We ran GGA-PBEsol on orthorhombic tridymite (SiO2) (C2221) and found that its cell volume V (Z = 8) is 366.2 Å³ and its volume per atom is 15.26 Å³.

We ran PET-OMAD-S (machine-learned potential) on SnGe₃Si₆ (#44) and found that its unit cell volume is 439.8 Å³ and its number of formula units Z is 2.